Calculated properties

Within r²SCAN+rVV10, monoclinic Ba₂ThC₆ [P2₁/c] is found to have a net magnetic moment of 0.00 μB/formula unit.
Within r²SCAN+rVV10, Li2BeC [P63/mmc] is found to have a magnetic moment per formula unit of 0.00 μB.
Within r²SCAN, orthorhombic KLiO [Cmce] is found to have a net magnetisation per formula unit of 0.00 Bohr magnetons.
Within r²SCAN+rVV10, BPS4 [P21] is found to have a magnetic moment per formula unit of 0.00 μB.